First-principles data

Crystal; Symmetry; Method; Remark; Highest phonon at Γ with LO-TO splitting [cm⁻¹]
T′-Nd2CuO4; I4/mmm; rev-vdW-DF2; the same as without the splitting, since it is a metal in rev-vdW-DF2; 505
Sn4As3; R-3m; AM05; the same as without the splitting, since it is a metal in AM05; 165
delafossite CuGaO2; R-3m; HSEsol; -; 785